r2SCAN+rVV10 predicts that Bi2Ir (#12) (remark: metallic, and in good metals electrons carry most of the heat) has a bulk/shear modulus ratio of 2.90, a longitudinal wave speed c_L of 2.42 km/s, a transverse wave speed c_T of 1.18 km/s, an average speed of sound of 1.32 km/s, a Debye temp. of 133 K and a theoretical minimum κ_L of 0.30 W/(m·K).

r2SCAN+U gives RuNiLa2O6 (#14) a bulk/shear modulus ratio of 3.15, a longitudinal wave speed c_L of 5.75 km/s, a transverse wave speed c_T of 2.72 km/s, an average speed of sound of 3.06 km/s, a Debye temp. of 394 K and a theoretical minimum κ_L of 1.2 W/(m·K).